compound	space group	theory	theoretical band-gap energy [eV]
Sc₃Al	Pm3̄m	HSE06	0.00
Li₄MgP₂	R3̄m	r2SCAN	1.16